DFT results

* C₁₀H₁₃Cl₂N₃O₄ in P-1: r2SCAN+rVV10 cell volume V (Z = 2) 617.0 Å³, volume per atom 9.640 Å³
* Sr₂TiHfO₆ in I4/m: DFT (PBEsol) cell volume V (20 atoms) 252.2 Å³
* Sr₃Lu₄O₉ in R3: r2SCAN meta-GGA cell volume V (hexagonal axes) 735.4 Å³, number of formula units Z 3
* KGeF₃ in P2₁/m: SevenNet-l3i5+D3(BJ) (machine-learned potential) cell volume V 182.2 Å³, number of formula units Z 2
* SrMgO₂ in P3₁21: SevenNet-0 (machine-learned potential) cell volume V (12 atoms) 190.0 Å³
* In₃Al₂PSb₄ in Cm: r2SCAN meta-GGA cell volume V (20 atoms) 609.8 Å³
* V₂Ni₇ in C2/m: r2SCAN meta-GGA cell volume V (Z = 2) 194.6 Å³, volume per atom 10.81 Å³
* BaLaScO₄ in I4mm: DFT (PBE) cell volume V 220.5 Å³, number of atoms in the cell 14
* La₅CuS₈ in I-4: r2SCAN meta-GGA cell volume V (28 atoms) 657.2 Å³, volume per atom 23.47 Å³
* LaGa4Al in Cmcm: r2SCAN meta-GGA cell volume V 485.4 Å³, number of formula units Z 4
* Pt₂PdAu in Pmm2: EAM (force field) cell volume V 61.85 Å³, number of atoms in the cell 4
* triclinic Mg₂B₂O₅: HSE06 hybrid DFT cell volume V (18 atoms) 171.4 Å³
* TiNbCo₁₀ in C2/m: r2SCAN meta-GGA (remark: doubtful) cell volume V (24 atoms) 277.8 Å³
* Sr₄Ni₄Sn₇Si in Cm: SevenNet-0 (machine-learned potential) cell volume V 772.4 Å³, number of formula units Z 2
* TiVBe₃ in P4/mmm: r2SCAN meta-GGA cell volume V (10 atoms) 109.2 Å³, volume per atom 10.92 Å³
* beta-InSe: r2SCAN+D3(BJ)-ATM cell volume V 239.0 Å³, number of atoms in the cell 8, volume per atom 29.87 Å³